{"formula": "hexagonal (NH4)2MnF6", "sg": "P6_3mc, no. 186", "xc": "r2SCAN+U+rVV10", "enthalpy of formation [eV atom⁻¹]": -1.50}